Simulation summary

PdCuZn$_2$ (P4/mmm), neutral missing Pd atom (v$_\text{Pd}$), 32-atom supercell, referenced to the pure elements by r²SCAN+rVV10 -> formation energy 1.75 eV
half-Heusler ErPdSb by r²SCAN0 -> isotropic shear modulus 54.5 GPa, isotropic Young's modulus 139 GPa, isotropic Poisson's ratio 0.278, elastic constant C11 168 GPa, elastic constant C12 73.3 GPa, elastic constant C13 73.3 GPa; vs measured: Young's modulus = 123 GPa (half-Heusler, polycrystal, spark plasma sintered, PEM)
hafnium silicate (HfSiO$_4$) (I4$_1$/amd), Si 2p3/2 XPS peak by HSE06 -> binding energy from the valence band top 98.25 eV
Sr$_2$TeI$_2$ (P$\bar{3}$m1), +1% (0001) biaxial strain by r²SCAN+rVV10 -> calculated smallest direct gap 3.631 eV
Nb$_3$S$_4$ (P$\bar{3}$m1), 2D sheet, number of layers: 1 by rVV10 -> cleavage energy 0.49 J/m²
Zn5In2S8 (I-4m2), at 600 K by r2SCAN -> median free path (heat carriers) 75 nm, median speed (heat carriers) 2.4 km/s, median lifetime (heat carriers) 26 ps
Fe$_{66}$Ni$_{14}$P$_{10}$Sc$_{10}$ metallic glass by r2SCAN (remark: a learned potential made the glass) -> density 6.827 g/cm³, mean coordination 12.3, mean bond length 2.625 Å, formation energy -0.111 eV/atom
CsNbBr$_3$Cl$_3$ (R3m) by HSE06 -> calculated band gap 2.48 eV